Compound  Symmetry  Functional  Result
CuMgSb  P63/mmc, No. 194  r²SCAN  unit cell volume (Z = 2) 122.5 Å³
F6KMnV  Imma, No. 74  r2SCAN+U  cell volume V (Z = 4) 580.0 Å³; volume per atom 16.11 Å³
S3Se3Sn2V  Cm, No. 8  PBE+D3(BJ)  volume of the unit cell (18 atoms) 403.4 Å³; volume per atom 22.41 Å³
AlCaCu2  P63/mmc, No. 194  PBEsol  unit cell volume 150.0 Å³; number of formula units Z 2
Ta5CoSi2  I4/mcm  r²SCAN  cell volume 505.9 Å³; number of atoms in the cell 32
SiP2O7  Pa-3  r2SCAN+D4  volume of the unit cell (Z = 4) 446.0 Å³
AsSb3Se3Te3  Cm  PBE+D3(BJ)  unit-cell volume 568.0 Å³; number of atoms in the cell 20; volume per atom 28.40 Å³
Hf4Ir7Si6  Im-3m, No. 229  PBE  cell volume V (34 atoms) 526.7 Å³; volume per atom 15.49 Å³
bismuth oxysulfide (Bi2O2S)  I4/mmm, No. 139  LDA  conventional cell volume 169.8 Å³; number of atoms in the cell 10; volume per atom 16.98 Å³
AsB2P  Cm, No. 8  MS-B86bl  unit cell volume (16 atoms) 204.5 Å³
I8K3PbRb3  R-3m, No. 166  r2SCAN+rVV10  unit cell volume (hexagonal axes, Z = 3) 2155 Å³
cubic Rb2GeF6  Fm-3m  r²SCAN  cell volume V 612.6 Å³; number of atoms in the cell 36
InY2Zn6  P-3m1, No. 164  r²SCAN  conventional cell volume (Z = 1) 167.6 Å³; volume per atom 18.62 Å³
Al2Rh3Ti  Cmme, No. 67  r²SCAN  unit cell volume (24 atoms) 330.5 Å³; volume per atom 13.77 Å³
LiMoOsIn  F-43m  LDA  unit cell volume (Z = 4) 233.7 Å³
MgZnO2  P3m1  revPBE+D3  unit-cell volume (4 atoms) 49.19 Å³; volume per atom 12.30 Å³